| Formula | Space group | Functional | Band center of the strongest IR absorption [cm-1] | Maximum IR mode intensity [km/mol] | Total integrated IR intensity [km/mol] | ωLO,max [cm-1] |
|---|---|---|---|---|---|---|
| Bi4Te3Se3 | R3m | r²SCAN+rVV10 and r²SCAN | 73 | 4011 | 4739 | 166 |
| orthorhombic SbAsSe3 | No. 62 | r²SCAN+rVV10 and r²SCAN | 79 | 1440 | 3379 | 241 |
| orthorhombic Pb3O4 | No. 55 | DFT (r2SCAN) | 265 | 2030 | 5410 | 518 |
| Y2IrO6 | P42/mnm | r²SCAN and HSE06 | 543 | 4409 | 12536 | 747 |
| tetragonal UKSi2O7 | No. 127 | r²SCAN+U and HSE06 | 924 | 3547 | 12217 | 1224 |
| tetragonal MoHfMgO6 | No. 102 | DFT (r2SCAN) | 263 | 3365 | 14940 | 850 |
| orthorhombic FeSO3 | No. 62 | r²SCAN+U and HSE06 | 842 | 1015 | 3098 | 989 |
| double perovskite OsCa3O6 | - | PBEsol+U | 567 | 1728 | 10180 | 683 |
| triclinic Ag2OF3 | No. 2 | r²SCAN+rVV10 and HSE06 | 408 | 394 | 1120 | 559 |
| Cs2S2O6 | P63mc | DFT (r2SCAN) | 1225 | 1910 | 3516 | 1270 |
| orthorhombic CaAlSiO5H | No. 19 | DFT (r2SCAN) | 2696 | 2640 | 9420 | 2795 |
| rhombohedral Sr6BiAlB6O18 | No. 148 | DFT (r2SCAN) | 1201 | 6101 | 24669 | 1354 |
| tetragonal BeCu2SiS4 | No. 121 | DFT (r2SCAN) | 445 | 2155 | 3197 | 605 |
| Sr3Cu2O4F2 | I4/mmm | r²SCAN and HSE06 | 574 | 2146 | 5223 | 664 |
| BaFeCr2O8 | C2/m | r²SCAN+U and HSE06 | 847 | 2875 | 7799 | 978 |
| orthorhombic FeNaK2O3 | No. 67 | r²SCAN+U and HSE06 | 591 | 665 | 2971 | 734 |
| trigonal RuFeSrO6 | No. 149 | r²SCAN+U and HSE06 | 459 | 8205 | 11359 | 689 |
| monoclinic Sr2SiSe2S2 | No. 11 | r²SCAN+rVV10 and r²SCAN | 440 | 441 | 2050 | 543 |
| La2MgPtO6 | P21/c | DFT (r2SCAN) | 402 | 1060 | 7452 | 676 |
| orthorhombic YF3 | - | DFT (r2SCAN) | 254 | 265 | 1283 | 526 |